{"compound": "amorphous Ag–Si–S (8 at.% Ag, 29 at.% Si and 63 at.% S)", "method": "r2SCAN+rVV10", "remark": "a learned potential made the glass", "high-frequency relative permittivity (ε∞)": 4.86, "static dielectric constant ε0": 7.35}
{"compound": "rhombohedral SrRhZn2", "space_group": "R-3m", "method": "r²SCAN", "free-carrier plasma energy without interband screening [eV]": 4.12, "minimum Drude plasma frequency over polarization directions [eV]": 2.07, "lowest plasmon excitation energy [eV]": 11.50, "plasmonic figure of merit −ε′/ε″ at 633 nm": 0.42, "solar energy absorption of an opaque layer [%]": 39, "daylight transmission at 10 nm thickness [%]": 31}